BaSmCuS3 in Cmcm by r²SCAN -> bulk modulus B0 56 GPa
NiPd2 in #71 by r²SCAN -> cell volume per atom 13.7 Å3/atom
(21-30) As2CoZr6 surface in #189, non-spin-polarized by r²SCAN -> surface energy 1.70 J/m^2
Ti5MoIr4 in P4/mmm by r²SCAN -> partial DOS of Ti 3d states at EF per eV and Ti atom 0.80, partial DOS of Mo 4d states at EF per eV and Mo atom 0.79, partial DOS of Ir 5d states at EF per eV and Ir atom 0.70
Cs3CrO4 in C2 by r2SCAN+U -> mean local plus induced spin moment per Cr atom 1 Bohr magnetons
MoSi2-type AlAu2 in #139 by EAM (force field) -> lowest zone-center optical phonon frequency (negative if imaginary) 95.27 cm⁻¹
(0001) InRhU surface in #189, U3Rh termination above Rh2In3 by r²SCAN -> work function 2.88 eV
KNiF3(100)/AlP(100) interface by r2SCAN+rVV10 with HSE06 band edges -> valence band discontinuity ΔEv (positive if higher in KNiF3) -1.88 eV, conduction band discontinuity ΔEc (positive if higher in KNiF3) 2.10 eV
Cl6K2NpTl in #14 by r2SCAN+rVV10 -> a-axis hole effective mass 14 m0, hole effective mass along [010] 22 m0
AmMoN3 in #15 by r²SCAN -> enthalpy of formation -0.87 eV atom⁻¹
BiCrO6Ti in #102 by r2SCAN+U -> ΔE_hull 96 meV atom⁻¹, density 6.58 g/cm^3, DFT+SOC formation energy -2.084 eV atom⁻¹
I4LiMnRb in #82 by r2SCAN+U+rVV10 -> Vzz(I) 21.1 ×10²¹ V/m², quadrupole asymmetry parameter for iodine 0.06, absolute value of the nuclear quadrupole coupling constant of iodine 351 MHz, maximum iodine nuclear quadrupole resonance (NQR) frequency 105 MHz
N4TaTi3 in #221, Ta 4f7/2 level by HSE -> XPS binding energy referenced to EF 23.93 eV
S3SiTl2 in #2 by r2SCAN+rVV10 -> C45 -2.1 GPa, C46 -0.2 GPa, C56 3.2 GPa
(100) GeN6Sr7 surface in #60, Sr termination above Sr and N by r²SCAN -> shift of the outer Sr atoms toward the vacuum, relative to the slab midplane -0.10 Å
Ba3SiS4O in R3m, at 2 GPa by HSE -> calculated bandgap energy 3.86 eV
BrKO4 in #62 by r²SCAN -> ΔE_hull 260 meV atom⁻¹, E_coh 2.68 eV atom⁻¹, density 3.09 g/cm^3
CdMg2O3 in #164, N_{O}, 2d (1/3, 2/3, z) with z = 0.81 by r2SCAN with HSE06 band edges -> zero-phonon transition energy for hole capture by the q = -1 defect 1.97 eV, Franck-Condon shift dFC for capture of a hole by a center of charge -1 0.77 eV, mean phonon energy ħω for hole capture at q = -1 54 meV, lower-bound Huang-Rhys factor for capture of a hole by the defect with charge -1 14.3, classical barrier for nonradiative hole capture in charge state -1 0.46 eV, PL peak position for radiative hole capture by the -1 charge state 1.19 eV
Bi3Se4(0001)/YNbO4(010) interface by r2SCAN+rVV10 -> minimum interfacial distance 3.07 Å, interface dipole -0.229 eV
C10H15NO3 in #4 by r2SCAN+rVV10 -> electron density-of-states effective mass 4.2 m0, effective density of states in the conduction band at 300 K 2.2e+20 cm^-3, energy difference between the first and second conduction bands 0.00 eV, valence-band hole effective mass 10 m0, effective hole mass for density of states calculations 6.7 m0, effective density of states in the valence band at 300 K 4.3e+20 cm^-3
N3Nb2Ti in #187 by r2SCAN+D3(BJ)+SOC (remark: doubtful: it includes the strain energy of another functional's geometry) -> enthalpy of formation -1.48 eV atom⁻¹
cuprorivaite (CaCuO10Si4), at T = 300 K by r²SCAN -> LTC along the c-axis 1.1 W/(m K)
F6SrZr in #67, La_{Sr} by r2SCAN with HSE06 band edges (remark: further charges may be stable) -> no. of unpaired electrons for defect charge +1 0.00, no. of unpaired electrons for defect charge 0 1
CrO9Sn2Sr3 in #12 by r2SCAN+U -> antiferromagnetic ordering temperature 2.4 K, mean-field ordering temperature 6.9 K, TCW -8.3 K, energy span of the magnon dispersion 2.1 meV, maximum magnon velocity v_max 1.5 km s⁻¹
B2O4Pd in #122, V_{Pd}, 4a position with (x, y, z) = (0, 0, 0) by r2SCAN with HSE06 band edges (remark: further charges may be stable) -> no. of unpaired electrons for defect charge -1 1, no. of unpaired electrons for defect charge -2 0.00
Al3As4B3Sb2 in #156, +1.5% biaxial strain parallel to (0001) by SG4 (remark: doubtful: the k-mesh, or the interpolation on it, may be too coarse) -> strain-induced change in total energy 4.138 meV atom⁻¹, mean biaxial stress (tension positive) 1.997 GPa
benitoite-type BaO9Si4, S_{O} (3-fold site), 1/18 substitution by SevenNet-l3i5 (machine-learned potential) -> energy of substitution 3.98 eV
SrCaPd4Sn2 in P-6m2 by r²SCAN -> plasma frequency 5.62 eV, root-mean-square Fermi velocity 7.42 ×10⁵ m/s, resistivity–mean free path product (ρλ) 12.2 ×10⁻¹⁶ Ω m², minimum plasma energy ħω_p 3.78 eV, largest intraband plasma frequency 6.35 eV, ρλ product along the best axis 9.98 ×10⁻¹⁶ Ω m²
AlH4 in #162 by r2SCAN+rVV10 -> electron density-of-states effective mass 1.3 m0, effective density of states in the conduction band at 300 K 3.8e+19 cm^-3, energy difference between the first and second conduction bands 1.58 eV, valence-band hole effective mass 3.3 m0, effective hole mass for density of states calculations 14 m0, effective density of states in the valence band at 300 K 1.4e+21 cm^-3
CuIr2Rh2 in #8, at 20 GPa by HISS -> calculated bandgap energy 0.00 eV
Ba3Se5V in #165 by r2SCAN+rVV10 -> modulus of rigidity (G) 24 GPa, E-modulus 61 GPa
As2Ga2InN in #156 by PET-OMat-S (machine-learned potential) -> lowest zone-center optical phonon frequency (negative if imaginary) 29.37 cm⁻¹